formula, symmetry, functional, remark, result
Ag1 Rh1 V1 W1, "Pmmm, no. 47", PBEsol, -, volume of the unit cell 57.69 Å³; number of formula units Z 1; volume per atom 14.42 Å³
tin(II) sulfide, "P2₁2₁2₁, no. 19", SevenNet-0 (machine-learned potential), -, volume of the unit cell (16 atoms) 416.4 Å³; volume per atom 26.02 Å³
Co1 Ga8 Hf2, "P4/mmm, no. 123", r2SCAN, -, volume of the unit cell (11 atoms) 176.7 Å³
Ca3 Ni2 Sn2, "Pbcm, no. 57", r2SCAN, -, volume of the unit cell (28 atoms) 651.3 Å³
Al3Ni, Pm-3m, EAM (force field), -, volume of the unit cell 61.56 Å³; number of formula units Z 1
tetragonal bismuth chloride oxide, -, vdW-DF-cx, doubtful: it relaxed to a cell whose proportions differ from the given one's by over 8%, volume of the unit cell 112.3 Å³; number of formula units Z 2
Nb1 Pt2 Sc1 Sn2, "Pmn2₁, no. 31", r2SCAN, -, volume of the unit cell 249.8 Å³; number of atoms in the cell 12
Br6 Na5 Tl1, "C2/m, no. 12", r²SCAN+rVV10, -, volume of the unit cell (24 atoms) 663.1 Å³
Se6 Sn1 Ta3, "P6₃/mcm, no. 193", PBE, -, volume of the unit cell (20 atoms) 487.3 Å³; volume per atom 24.36 Å³
Co1 Rh1 Ta1 Zn1, "I-4m2, no. 119", HSE06, -, volume of the unit cell (Z = 2) 108.5 Å³
GeIn2S2Te2, Imm2, SevenNet-l3i5 (machine-learned potential), -, volume of the unit cell 425.9 Å³; number of atoms in the cell 14
Bi1 S5 Sb2, "R-3m, no. 166", r²SCAN+rVV10, -, volume of the unit cell (hexagonal axes) 640.1 Å³; number of atoms in the cell 24
Cd1 S1 Se1 Sn1, "P2/m, no. 10", AM05, -, volume of the unit cell 188.6 Å³; number of atoms in the cell 8
Ge4 S3 Se4 Te1, "P1, no. 1", rev-vdW-DF2, -, volume of the unit cell 324.9 Å³; number of formula units Z 1; volume per atom 27.07 Å³
C1 Nb1 Si1 W1, "P4/mmm, no. 123", PBE, -, volume of the unit cell (4 atoms) 54.64 Å³
scandium(III) telluride, "P3m1, no. 156", r²SCAN+rVV10, -, volume of the unit cell 167.7 Å³; number of atoms in the cell 5; volume per atom 33.54 Å³